| crystal | symmetry | theory | result |
|---|---|---|---|
| La8CuMn7O24 | Pm-3m | r²SCAN+U | shear modulus 93.4 GPa; Young's modulus 241 GPa; Poisson ratio 0.29; density 6.83 g/cm³; hydrostatic bulk modulus 189 GPa; universal anisotropy index 0.00 |
| Ba3HfTi2O9 | P-3m1 | r2SCAN meta-GGA | energy above hull 8 meV/atom; cohesive energy 6.64 eV/atom; density 6.90 g/cm³; formation energy with spin-orbit coupling -3.482 eV/atom |